According to DFT (r2SCAN), TiSi₂O₅ [P1, no. 1] (remark: the magnetic order is undecided) has a maximum local moment m_max of 0.67 μB, a saturation magnetization of 0.11 T, a magnitude of the spin polarization at the Fermi level of 100 % and an energy of the lowest non-ferromagnetic order relative to the ferromagnetic state of 0.0 meV per magnetic atom.

According to DFT (r2SCAN), ordered Hf₀.₅Ti₀.₅O₂ [I4̄m2, no. 119] (remark: doubtful: two programs disagree under PBEsol) has a lowest q = 0 optical phonon frequency ν_opt (minus sign if imaginary) of -129.8 cm⁻¹.

According to DFT (r2SCAN), a (100)-oriented surface of ZnCr₅Se₈ [F4̄3m, no. 216] has an E_surf of 0.66 J m-2.

At the r2SCAN with spin–orbit coupling level, n-type carriers in CsAgBr₂ [Cmcm, no. 63] shows a 900 K Seebeck coefficient when doped to 1e+18 carriers per cubic centimeter of -498 uV/K, a 900 K Seebeck coefficient when doped to 1e+19 carriers per cubic centimeter of -302 uV/K and a 900 K Seebeck coefficient when doped to 1e+20 carriers per cubic centimeter of -128 uV/K.

At the r2SCAN shifted to the HSE06 gap level, PbErCuS3 [Cmcm] shows a RI at 589 nm (along a) of 3.19, a refractive index at 589 nm for light polarized along b of 3.07 and a refractive index n in the crystallographic c direction at λ = 589 nm of 3.04.

According to DFT (r2SCAN), Ti on Al's site next to Zn on Al's site in alpha-Al2O3 [R-3c] has a lowest energy found relative to the nearest-neighbour configuration for defects 3.85 Å apart in charge state 0 of 0.33 eV.

According to r2SCAN+rVV10, Ca₁₁Bi₁₀ [I4/mmm, no. 139] has a bismuth 6s occupation number per atom of 1.8, an occupied Bi 6s band centre relative to EF of -10.64 eV, a bismuth 6p occupation number per atom of 4.4 and an occupied Bi 6p band centre relative to EF of -2.13 eV.

According to DFT (r2SCAN), nitrogen in an interstitial position (Nᵢ) in NiIr₃Si₂ [P4̄m2, no. 115] has an Eb of one added N atom of -1.59 eV, a ΔV on adding one N atom of 9.4 Å3 and a difference in total cell magnetic moment (with minus without one interstitial N atom) of 0.00 μB.

According to DFT (PBEsol), ordered Sc₀.₅In₀.₅N [Amm2, no. 38] has a lowest q = 0 optical phonon frequency ν_opt (minus sign if imaginary) of 119.9 cm⁻¹.

According to DFT (LDA), HfTiNbN₃ [P3m1, no. 156] has a D(E) averaged from about 0.2 eV below to about 0.2 eV above EF of 0.388 states/eV per atom.

According to r2SCAN+rVV10 with HSE06 band edges, a potassium substitutional on barium (K_Ba) in BaCaMgAsP [Cmc2₁, no. 36] (growth conditions most conducive to defect formation) has a defect formation energy at mid-gap of 0.23 eV.

At the DFT (r2SCAN) level, ordered Mg₂In₂.₅Al₀.₅ [P4/mmm, no. 123] shows an orbital-resolved DOS at EF for In 5s (eV⁻¹ per In atom) of 0.10, an orbital-resolved DOS at EF for In 5p (eV⁻¹ per In atom) of 0.41 and an orbital-resolved DOS at EF for Al 3p (eV⁻¹ per Al atom) of 0.26.

According to DFT (r2SCAN), La5Pb3Se [P63/mcm] has an avg. Bader charge (La) of 1.37 e, an avg. Bader charge (Pb) of -1.83 e and an avg. Bader charge (Se) of -1.36 e.

At the r2SCAN+rVV10 level, the orthorhombic V₆Si₅(110)/orthorhombic BiTaO₄(010) interface (remark: this method failed a lab check: work of separation) shows an ideal work of separation (W_sep) of 1.00 J m-2.

At the hybrid DFT (HSE06) level, CdV₂O₆ [C2/m, no. 12] shows an electronic contribution to the dielectric constant of 4.00, a refraction index of 2.00, a birefringence magnitude of 0.140, a below-gap reflectance of 0.111 and an electronic polarisability of 14.6 Å³ per formula unit.

According to r2SCAN+rVV10, Ca3Y3AgTe8 [R-3m] has a silver 4d occupation number per atom of 9.9, a barycentre of the filled part of the Ag 4d band referenced to the valence band edge Ev of -3.53 eV, an yttrium 4d occupation number per atom of 1.9, a tellurium 5s occupation number per atom of 1.8, a barycentre of the filled part of the Te 5s band referenced to the valence band edge Ev of -11.27 eV and a tellurium 5p occupation number per atom of 4.9.

According to DFT (PBEsol), a phosphorus substitutional on arsenic (P_As) (3-fold site) in Tb₂NiAs₂ [P6₃/mmc, no. 194] (on 1 of 12 sublattice sites) has a substitution energy E_sub of -0.49 eV.

According to r2SCAN+rVV10, ordered NaInTe₀.₅S₁.₅ [C2, no. 5] has a shortest In–S bond length of 2.46 Å, a shortest Na–S bond length of 2.75 Å and a shortest In–Te bond length of 2.77 Å.

According to r2SCAN+rVV10, K2AmCl8 [C2/m] has a volume per atom of 31.4 Å^3/atom.

According to DFT (r2SCAN), Zr₇As₄ [C2/m, no. 12] has a C46 of 7.5 GPa.

According to DFT (r2SCAN), Ca₅CuGa₄ [P4/mmm, no. 123] has an ε″ (interband, 0.5 eV) of 50, an ε″ (interband, 0.75 eV) of 27, an ε″ (interband, 1 eV) of 17, an ε″ (interband, 1.25 eV) of 15, an ε″ (interband, 1.5 eV) of 17 and an ε″ (interband, 2 eV) of 8.9.

According to DFT (r2SCAN), Ca2ZrPt7P3 [I-4m2] has a shortest Pt–P bond length of 2.29 Å, a shortest Pt–Pt bond length of 2.85 Å, a shortest Zr–Pt bond length of 2.85 Å and a shortest Ca–P bond length of 3.02 Å.

At the r2SCAN+U level, FeF2 [C2/m] shows an E_f of -2.50 eV/atom. When FeF2 (P42/mnm) is measured, the formation enthalpy is -711.3 kJ/mol (298 K).

According to r2SCAN+rVV10 with HSE06 band edges, bixbyite Dy₂O₃(110) on top of t-ZrO₂(100) (remark: 4f levels left out) has a valence band offset (film relative to the substrate) of -0.101 eV and a conduction band offset (film relative to the substrate) of -0.301 eV.